Calculated properties

Task: estimate the r²SCAN result for HfZrSrBaO6 (F-43m, #216).
Answer: unit-cell volume (40 atoms) 574.8 Å³ and volume per atom 14.37 Å³